First-principles data

C20H12Ag2O4 (space group #15); DFT-HSE06; calculated monolayer bandgap E_g: 3.80 eV
a-Si-La-Ti-Te-O (cation ratio Si:La:Ti:Te = 44:24:17:15); DFT-r2SCAN (remark: a learned potential made the glass); ε(0): 13.326
La2FePtSi4 (space group #38); DFT-r2SCAN; EFG tensor eigenvalue V_zz for Fe: 2.32 ×10²¹ V/m²; iron electric field gradient (EFG) asymmetry parameter: 0.81
NiAu3 (space group #123), ε_biax = -3% in the (001) plane; DFT-r2SCAN; minimum optical phonon frequency ω_min at the Γ point (imaginary modes negative): 55.88 cm^-1
LaPt2Ga2 (space group #129); DFT-PBEsol; enthalpy of formation: -1.0 eV/atom
Sc2SbSe (space group Pmmn); DFT-r2SCAN; Sc 3d electron count per atom (filled states): 1.8; centre of gravity of the occupied Sc 3d states with respect to the Fermi energy: -2.65 eV; Sb 5s electron count per atom (filled states): 1.6; centre of gravity of the occupied Sb 5s states with respect to the Fermi energy: -9.73 eV; Sb 5p electron count per atom (filled states): 4.0; centre of gravity of the occupied Sb 5p states with respect to the Fermi energy: -2.77 eV
TlSbP2S6 (space group #4); r2SCAN with spin–orbit coupling; valence-band spin-splitting energy: 0.00 meV; valence-band spin-splitting constant: 0.06 eV Å; spin splitting of the conduction band: 120 meV
LaTiSbO6 (space group #149), electrons; HSE06 with spin–orbit coupling; 300 K Seebeck coefficient when doped to 1e+18 carriers per cubic centimeter: -503 μV K⁻¹; 300 K Seebeck coefficient when doped to 1e+19 carriers per cubic centimeter: -308 μV K⁻¹; 300 K Seebeck coefficient when doped to 1e+20 carriers per cubic centimeter: -134 μV K⁻¹; 300 K Seebeck coefficient when doped to 1e+21 carriers per cubic centimeter: -39 μV K⁻¹
rhombohedral barium titanium oxide (space group #160), interstitial Ru atom; r2SCAN with HSE06 band edges (remark: further charges may be stable); no-phonon line energy for electron trapping by the defect in charge state +3: 2.05 eV
SnSi3 (space group P-3m1), +3% uniaxial strain along [0001]; DFT-PBEsol; strain energy E_s: 9.682 meV/atom; σ_uniaxial (tensile > 0): 4.366 GPa
NiAu (space group #129), pressurized to 8 GPa; PET-OMat-S (machine-learned potential); minimum optical phonon frequency ω_min at the Γ point (imaginary modes negative): 82.05 cm^-1
BaPtSnSi2 (space group #107); SevenNet-0 (machine-learned potential); second-order elastic constant C44: 18.10 GPa; highest Γ-point phonon frequency of the simulation cell: 279.2 cm^-1; alloy formation enthalpy from the I4mm parent compounds BaPtSn3 and BaPtSi3: 55.54 meV/atom; Poisson's ratio (Voigt–Reuss–Hill average): 0.370; longitudinal sound speed in the polycrystalline material: 3.429 km/s; S-wave velocity of the polycrystalline material: 1.557 km/s